Simulation summary

Crystal, Symmetry, Case, Method, Remark, ΔE vs. P3m1 order [meV per atom]
Ta3MoN2, P-3m1, ordered P-3m1 structure with 12% unlike-atom pairs, hybrid DFT (HSE06), doubtful: it includes the strain energy of another functional's geometry, 3.186